C₈H₁₄O₈ in P1̄, No. 2 by r2SCAN+rVV10 -> bulk modulus 18 GPa
Ru₂La₂B₂C in C2/m, No. 12, Ru-99 Mossbauer data by DFT-r2SCAN -> isomer shift against Ru metal (Ru) 0.07 mm/s, quadrupole coupling (Ru) 0.39 mm/s, field gradient Vzz (Ru) 5.00 ×10²¹ V/m², field gradient's asymmetry (Ru) 0.91
Fe₈SbAs₃ in I4mm, No. 107 by DFT-PBEsol -> volume 13.0 Å³ per atom
Zn₂HgRb₂Se₄ in C2/m, No. 12 by r2SCAN+rVV10 -> hole mass (along b) 0.28 m_e, hole mass (at 8° from c) 6.0 m_e, hole mass (at 8° from the normal to the bc plane) 15 m_e